DFT results

| Formula | Space group | Theory | Result |
|---|---|---|---|
| Zr6CAs | R-3 | GGA-PBEsol | unit-cell volume (hexagonal axes) 467.9 Å³; number of formula units Z 3 |
| Cd4SSeTe2 | P-42m | Stillinger-Weber (force field) | unit cell volume (8 atoms) 239.5 Å³; volume per atom 29.93 Å³ |
| Ta2Nb2Ru5Co | Cm | GGA-PBEsol | volume of the unit cell 295.6 Å³; number of formula units Z 2 |
| Na3Li(SO4)2·6H2O | R3c | rVV10 | unit cell volume (hexagonal axes, Z = 6) 1837 Å³ |